FeNi2Ga (P4/mmm) | MS-PBEl | magnetic moment per formula unit 3.43 μB
hexagonal ZrSnW₂S₆ (No. 176) | DFT (r2SCAN) | magnetic moment per formula unit 0.00 μB
Zn2SnSiN4 (Pmn21) | r²SCAN+rVV10 | magnetic moment per formula unit 0.00 μB
monoclinic InGa₈Sn (No. 10) | DFT (r2SCAN) | magnetic moment per formula unit 0.00 μB
monoclinic LuAcCl₆ (No. 5) | r²SCAN+rVV10 | magnetic moment per formula unit 0.00 μB
TiMoIrO9 (P4mm) | DFT (LDA) (remark: another spin order may be lower) | magnetic moment per formula unit 0.65 μB
rhombohedral InMoO₃ (No. 148) | r²SCAN+U | magnetic moment per formula unit 0.00 μB
chalcopyrite BeSiN₂ (No. 122) | hybrid DFT (HSE06) | magnetic moment per formula unit 0.00 μB
monoclinic Sc₃CrN₄ (No. 13) | DFT (PBEsol) | magnetic moment per formula unit 0.00 μB
tetragonal EuCuTeF (No. 129) | DFT (r2SCAN) (remark: the magnetic order is undecided) | magnetic moment per formula unit 7.0 μB
calcite-type FeCO₃ | DFT (r2SCAN) (remark: not the ground state) | magnetic moment per formula unit 0.00 μB
BaBi2O4Cl (P4/mmm) | r²SCAN+rVV10 | magnetic moment per formula unit 1.00 μB
cubic K₃TiPt₄ (No. 217) | DFT (r2SCAN) | magnetic moment per formula unit 0.00 μB
tetragonal Sc₅Co₄In (No. 123) | vdW-DF-cx (remark: doubtful) | magnetic moment per formula unit 1.17 μB
triclinic MgNpTiO₆ (No. 2) | DFT (r2SCAN) | magnetic moment per formula unit 0.00 μB
rhombohedral TiNb₂C₂ (No. 166) | DFT (r2SCAN) | magnetic moment per formula unit 0.00 μB